| formula | symmetry | system | method | remark | result | measured |
|---|---|---|---|---|---|---|
| BaMg$_3$(P$_2$O$_7$)$_2$ | P2$_1$/c | - | r²SCAN | - | energy above the ground-state hull 0.0 meV per atom; atomization energy per atom 5.59 eV atom⁻¹; ρ 3.53 g/cm3 | - |
| Ti$_3$VS$_6$ | R-3 | - | r²SCAN | - | formation energy from the elements -1.56 eV atom⁻¹ | - |
| Zr3NiIrAuZn3 | P-6 | - | r²SCAN | - | atomic volume 16.9 Å^3/atom | - |
| CaIn$_2$Bi | C2/m | - | LDA | - | atomic volume 26.1 Å^3/atom | - |
| MnFeNi$_6$ | P4/mmm | - | r²SCAN | - | unscreened free-electron (Drude) plasma energy 6.09 eV; lowest plasmon energy 11.49 eV; localised surface plasmon Q factor (−ε$_1$/ε$_2$) for 633 nm light 0.26; total solar absorptance of an opaque surface 35 %; luminous transmittance T$_{lum}$ for a 10 nm thin film 15 %; spectral extent of optical hyperbolicity 0.00 eV | - |
| cubic ZrB$_{12}$(100)/trigonal BaMg$_2$P$_2$(0001) stack | - | - | r2SCAN+rVV10 with HSE06 band edges | this method failed a lab check: a barrier's change between two metals on one substrate | electron Schottky barrier 0.202 eV; hole Schottky barrier 1.55 eV | - |
| Ge–Te–Se glass (34 at.% Ge, 42 at.% Te and 24 at.% Se) | - | - | r2SCAN with HSE06's shift | a learned potential made the glass | n (λ = 1550 nm) 3.694 | - |
| calcium tungsten oxide (CaWO$_4$) | I4$_1$/a | oxygen self-interstitial (O$_{i}$) | r2SCAN with HSE06 band edges | further charges may be stable | 0–0 transition energy for electron capture starting from charge state -1 2.49 eV; Franck–Condon shift for electron capture at charge -1 1.48 eV; average phonon energy for electron capture in charge state -1 59 meV; Huang–Rhys factor (lower bound) for electron capture in the -1 charge state 25.1; classical barrier for electron capture by multiphonon emission at a center of charge -1 0.17 eV; emission peak energy for radiative electron capture in charge state -1 1.01 eV | - |
| ordered Sb$_2$Se$_{1.5}$S$_{1.5}$ | Pmc2$_1$ | tellurium-on-antimony substitution (Te$_{Sb}$), site multiplicity 2, Wyckoff letter b, coordinates 0.5, 0.21, 0.62 | r2SCAN+rVV10 with HSE06 band edges | - | (+1/-1) defect level above the top of the valence band 1.06 eV; (+1/-1) defect level below the bottom of the conduction band 0.44 eV | - |
| TlLaCu2F8 | I422 | - | HSE | - | largest sphere-integrated Cu moment magnitude 0.81 μB | - |
| (0 1 0) C$_{10}$H$_{12}$CuN$_4$O$_4$ surface | P2$_1$/c | H termination above C, H, C, H, C and N, from the bulk band edges | r2SCAN+rVV10 | - | surface electron affinity χ 2.82 eV | - |
| ruthenium monoboride (RuB) | Immm | - | r²SCAN | - | stiffness coefficient c$_{44}$ 151 GPa; stiffness coefficient c$_{55}$ 88.3 GPa; stiffness coefficient c$_{66}$ 170 GPa | - |
| Ca2IrB | R3m | - | r2SCAN+rVV10 | - | DOS at E$_F$ with SOC 0.52 per eV per atom; E$_{coh}$ (SOC) 4.82 eV atom⁻¹ | - |
| silver bichromate (Ag$_2$Cr$_2$O$_7$) | C2/m | - | r²SCAN | - | F$_{vib}$ including zero-point energy at 50 K 65 meV per atom; F$_{vib}$ including zero-point energy at 100 K 61 meV per atom; F$_{vib}$ including zero-point energy at 200 K 45 meV per atom; F$_{vib}$ including zero-point energy at 298 K 21 meV per atom; F$_{vib}$ including zero-point energy at 600 K -88 meV per atom; F$_{vib}$ including zero-point energy at 1000 K -287 meV per atom | - |
| MnPt2Zn8 | Immm | - | r²SCAN | - | stiffness coefficient c$_{11}$ 221 GPa; stiffness coefficient c$_{12}$ 67.3 GPa; stiffness coefficient c$_{13}$ 110 GPa; stiffness coefficient c$_{22}$ 153 GPa; stiffness coefficient c$_{23}$ 92.3 GPa; stiffness coefficient c$_{33}$ 172 GPa | - |
| MoCrRuPt | Pmmm | - | r2SCAN with spin–orbit coupling | - | magnetocrystalline anisotropy constant 5.56 MJ/m³; MCA energy 2.0 meV per magnetic atom; anisotropy field 42 T; magnetic hardness parameter √(K/(μ₀M_s²)) 7.96; upper limit of the energy product 22 kJ/m³; spin-only magnetisation 0.33 T | - |
| ordered Cd$_{0.8}$Zn$_{0.2}$S | R3m | - | r²SCAN | - | shear modulus μ 18.8 GPa; modulus of elasticity in tension 51.2 GPa; Poisson's ratio 0.36; ρ 4.64 g/cm3; bulk modulus (K) 62.5 GPa; universal elastic anisotropy (A$_U$) 1.2 | - |
| HgGeSe | Cmme | - | r2SCAN+rVV10, from the optical spectrum | - | Drude plasma energy ħω_p 4.17 eV | - |
| aluminium nitride (AlN) | - | boron–nitrogen defect pair (B$_{Al}$–N$_{i}$) | HSE | - | binding energy E$_b$ for B$_{Al}^{+1}$ + N$_{i}^{+2}$ → (B$_{Al}$-N$_{i}$)$^{+3}$ (positive if bound) 1.74 eV; binding energy E$_b$ for B$_{Al}^{+1}$ + N$_{i}^{+1}$ → (B$_{Al}$-N$_{i}$)$^{+2}$ (positive if bound) 1.88 eV; binding energy E$_b$ for B$_{Al}^{0}$ + N$_{i}^{+1}$ → (B$_{Al}$-N$_{i}$)$^{+1}$ (positive if bound) 1.15 eV; binding energy E$_b$ for B$_{Al}^{0}$ + N$_{i}^{0}$ → (B$_{Al}$-N$_{i}$)$^{0}$ (positive if bound) 1.74 eV; binding energy E$_b$ for B$_{Al}^{0}$ + N$_{i}^{-1}$ → (B$_{Al}$-N$_{i}$)$^{-1}$ (positive if bound) 1.70 eV | - |
| V$_6$RhAl | Pm-3 | - | r²SCAN | metallic, and in good metals electrons carry most of the heat | Pugh ratio (K/G) 2.22; longitudinal sound velocity 6.96 km s⁻¹; S-wave velocity V$_S$ 3.69 km s⁻¹; average sound velocity 4.13 km s⁻¹; T$_{Debye}$ 517 K; minimum lattice thermal conductivity 1.4 W m⁻¹ K⁻¹ | - |
| (0 1 0) Mn$_3$Al$_2$Si$_3$ surface | P-1 | Si termination above MnAl$_2$ | r²SCAN | - | surface energy per unit area 1.56 J/m^2 | - |
| MnSn$_4$Te$_5$ | I4 | - | r2SCAN+rVV10 | - | conduction-band density-of-states effective mass 0.41 m_0; effective DOS N$_c$ (T = 300 K) 6.7e+18 cm⁻³; energy offset of the next same-spin conduction band 0.23 eV; m$_h$* 0.12 m_0; m*$_{DOS}$,h 0.80 m_0; VB effective density of states at 300 K 1.8e+19 cm⁻³ | - |
| orthorhombic trizirconium tetranitride | - | spin polarization neglected | r²SCAN | - | ρ 6.62 g/cm3; atomization energy per atom 6.90 eV atom⁻¹ | Zr3N4 (phase not stated): density = 5.9 g/cm³ |
| ordered Li$_3$Sb$_{0.5}$As$_{0.5}$ | P4/mmm | superlattice, 1/1 stacking | rMS-RPBEl | - | orientationally averaged effective hole mass (harmonic average) 0.316 m_0 | - |